Computed values

Ba4NaSb3O12 (Im-3m, No. 229), W atom occupying a Sb lattice site by r2SCAN with HSE06 band edges (remark: further charges may be stable) → no. of unpaired e⁻ (charge +1) 0.00, no. of unpaired e⁻ (charge 0) 1
SrZr4As6O24 (R-3, No. 148), Li atom occupying a Sr lattice site by r2SCAN with HSE06 band edges → no. of unpaired e⁻ (charge +2) 1, no. of unpaired e⁻ (charge +1) 0.00, no. of unpaired e⁻ (charge 0) 1, no. of unpaired e⁻ (charge -1) 0.00
PrOBr (praseodymium oxybromide) (P4/nmm, No. 129), Br interstitial by r2SCAN+rVV10 with HSE06 band edges → no. of unpaired e⁻ (charge +1) 0.00, no. of unpaired e⁻ (charge 0) 1, no. of unpaired e⁻ (charge -1) 0.00
MgCd2ZnTe4 (I-4), Cd vacancy, site 2c at 0 0.5 0.25 by r2SCAN+rVV10 with HSE06 band edges (remark: further charges may be stable) → no. of unpaired e⁻ (charge +2) 0.00, no. of unpaired e⁻ (charge -1) 1, no. of unpaired e⁻ (charge -2) 0.00
GeAs2O4 (P21/c), Ge vacancy by r2SCAN with HSE06 band edges (remark: further charges may be stable) → no. of unpaired e⁻ (charge 0) 0.00, no. of unpaired e⁻ (charge -1) 1, no. of unpaired e⁻ (charge -2) 0.00
La2Pd2O5 (P42/m), interstitial Pd by r2SCAN with HSE06 band edges (remark: further charges may be stable) → no. of unpaired e⁻ (charge +2) 2, no. of unpaired e⁻ (charge +1) 1, no. of unpaired e⁻ (charge 0) 0.00
TiS3 (titanium trisulfide) (P21/m, No. 11), As atom occupying a S lattice site, reduced coordinates (0.03, 0.25, 0.82), position 2e by r2SCAN+rVV10 with HSE06 band edges (remark: further charges may be stable) → no. of unpaired e⁻ (charge +3) 0.00, no. of unpaired e⁻ (charge +1) 0.00, no. of unpaired e⁻ (charge 0) 1, no. of unpaired e⁻ (charge -1) 0.00
Li2PtI6O18 (P3, No. 143), Pt vacancy defect by r2SCAN with HSE06 band edges → no. of unpaired e⁻ (charge +3) 1, no. of unpaired e⁻ (charge 0) 2, no. of unpaired e⁻ (charge -1) 1, no. of unpaired e⁻ (charge -2) 0.00, no. of unpaired e⁻ (charge -4) 0.00
γ-bismuth triborate (P21/c, No. 14), Sn atom occupying a Bi lattice site by r2SCAN with HSE06 band edges → no. of unpaired e⁻ (charge +1) 0.00, no. of unpaired e⁻ (charge 0) 1, no. of unpaired e⁻ (charge -1) 0.00
C10H8N6Se2Zn (Cmce, No. 64), S atom occupying a N lattice site, 8f lattice site located at 0, 0.1, 0.86 by r2SCAN+rVV10 with HSE06 band edges → no. of unpaired e⁻ (charge +1) 0.00, no. of unpaired e⁻ (charge 0) 1, no. of unpaired e⁻ (charge -1) 0.00
smirnite (Bi2O5Te), Te vacancy defect by r2SCAN+rVV10 with HSE06 band edges (remark: further charges may be stable) → no. of unpaired e⁻ (charge +2) 2, no. of unpaired e⁻ (charge +1) 1, no. of unpaired e⁻ (charge -1) 1, no. of unpaired e⁻ (charge -4) 0.00
tetragonal barium titanate (P4mm, No. 99), O interstitial by r2SCAN with HSE06 band edges (remark: By its imaginary polar vibration the perfect crystal would distort at 0 K, and these numbers are for the undistorted form) → no. of unpaired e⁻ (charge +2) 0.00, no. of unpaired e⁻ (charge +1) 1, no. of unpaired e⁻ (charge 0) 0.00, no. of unpaired e⁻ (charge -2) 0.00
AlZn2AgSe4 (I-42m, No. 121), Al vacancy defect by r2SCAN with HSE06 band edges (remark: further charges may be stable) → no. of unpaired e⁻ (charge +1) 0.00, no. of unpaired e⁻ (charge 0) 1, no. of unpaired e⁻ (charge -1) 2, no. of unpaired e⁻ (charge -2) 1, no. of unpaired e⁻ (charge -3) 0.00
Sn3O4 (P21/c), N on O's site, site 4e at 0.1 0.2 0.72 by r2SCAN+rVV10 with HSE06 band edges (remark: further charges may be stable) → no. of unpaired e⁻ (charge 0) 1, no. of unpaired e⁻ (charge -1) 0.00
Cu2ZnSiS4 (copper zinc silicon sulfide) (Pc, No. 7), N atom occupying a S lattice site, Wyckoff position 2a (0.16, 0.17, 0.5) by r2SCAN with HSE06 band edges (remark: further charges may be stable) → no. of unpaired e⁻ (charge 0) 1, no. of unpaired e⁻ (charge -1) 0.00
Ga2Ca3P4 (C2/c, No. 15), Ga interstitial by r2SCAN with HSE06 band edges → no. of unpaired e⁻ (charge +3) 0.00, no. of unpaired e⁻ (charge +2) 1, no. of unpaired e⁻ (charge +1) 0.00, no. of unpaired e⁻ (charge 0) 1
ordered W0.5Mo0.5Se2 (P-6m2, No. 187), Mo interstitial by r2SCAN+rVV10 with HSE06 band edges → no. of unpaired e⁻ (charge +3) 3, no. of unpaired e⁻ (charge +2) 2, no. of unpaired e⁻ (charge +1) 1
ordered In1.5Ga0.5O3 (Ia-3, No. 206), O vacancy defect by r2SCAN with HSE06 band edges (remark: further charges may be stable) → no. of unpaired e⁻ (charge +2) 0.00, no. of unpaired e⁻ (charge +1) 1, no. of unpaired e⁻ (charge 0) 0.00
UNa2F8 (I4/mmm, No. 139), F vacancy defect by r2SCAN with HSE06 band edges → no. of unpaired e⁻ (charge +1) 0.00, no. of unpaired e⁻ (charge 0) 1
MgCa2Li4Si2N6 (C2/m, No. 12), La atom occupying a Ca lattice site by r2SCAN with HSE06 band edges (remark: further charges may be stable) → no. of unpaired e⁻ (charge +1) 0.00, no. of unpaired e⁻ (charge 0) 1
PbSb2O6-type CaSb2O6 (P-31m), O vacancy by r2SCAN with HSE06 band edges → no. of unpaired e⁻ (charge +2) 0.00, no. of unpaired e⁻ (charge +1) 1, no. of unpaired e⁻ (charge 0) 0.00, no. of unpaired e⁻ (charge -1) 1
Ta6O19Te2 (P63/m, No. 176), Ta-on-Te antisite by r2SCAN+rVV10 with HSE06 band edges (remark: further charges may be stable) → no. of unpaired e⁻ (charge +1) 0.00, no. of unpaired e⁻ (charge 0) 1
AlGaO3 (R32, No. 155), F atom occupying an O lattice site, 9d site (0.32, 0, 0) by r2SCAN with HSE06 band edges (remark: further charges may be stable) → no. of unpaired e⁻ (charge +1) 0.00, no. of unpaired e⁻ (charge 0) 1
α-silicon nitride, C atom occupying a Si lattice site, Wyckoff 6c, x = 0.08, y = 0.51, z = 0 by r2SCAN with HSE06 band edges → no. of unpaired e⁻ (charge 0) 0.00, no. of unpaired e⁻ (charge -1) 1, no. of unpaired e⁻ (charge -2) 0.00
BeZn4S5 (I-4m2, No. 119), N atom occupying a S lattice site, Wyckoff 4f, x = 0, y = 0.5, z = 0.04 by r2SCAN with HSE06 band edges → no. of unpaired e⁻ (charge +1) 0.00, no. of unpaired e⁻ (charge 0) 1, no. of unpaired e⁻ (charge -1) 0.00
ordered Mg0.75Zn0.25O (Pmmm, No. 47), Zn interstitial by r2SCAN with HSE06 band edges (remark: further charges may be stable) → no. of unpaired e⁻ (charge +2) 0.00, no. of unpaired e⁻ (charge +1) 1, no. of unpaired e⁻ (charge 0) 0.00
alpha-yttrium fluorosulfide (P4/nmm, No. 129), S interstitial by r2SCAN with HSE06 band edges (remark: further charges may be stable) → no. of unpaired e⁻ (charge +4) 0.00, no. of unpaired e⁻ (charge +3) 1, no. of unpaired e⁻ (charge +2) 0.00, no. of unpaired e⁻ (charge +1) 1, no. of unpaired e⁻ (charge 0) 0.00
zinc silicate-III (Pnma, No. 62), O interstitial by r2SCAN with HSE06 band edges → no. of unpaired e⁻ (charge +1) 1, no. of unpaired e⁻ (charge 0) 0.00, no. of unpaired e⁻ (charge -1) 1, no. of unpaired e⁻ (charge -2) 0.00
CuInZrSe3 (Cmcm), Nb on Zr's site by r2SCAN with HSE06 band edges → no. of unpaired e⁻ (charge +1) 0.00, no. of unpaired e⁻ (charge 0) 1
alpha-strontium metasilicate, O vacancy defect, 8f lattice site located at 0.22, 0.41, 0.38 by r2SCAN with HSE06 band edges (remark: further charges may be stable) → no. of unpaired e⁻ (charge +2) 0.00, no. of unpaired e⁻ (charge +1) 1, no. of unpaired e⁻ (charge 0) 0.00
SrMoO4 (strontium molybdate) (P21/c, No. 14), F atom occupying an O lattice site, reduced coordinates (0.34, 0.6, 0.01), position 4e by r2SCAN with HSE06 band edges (remark: further charges may be stable) → no. of unpaired e⁻ (charge +1) 0.00, no. of unpaired e⁻ (charge 0) 1
Ba3Si2B6O16 (P-1, No. 2), Al atom occupying a Si lattice site by r2SCAN with HSE06 band edges (remark: further charges may be stable) → no. of unpaired e⁻ (charge 0) 1, no. of unpaired e⁻ (charge -1) 0.00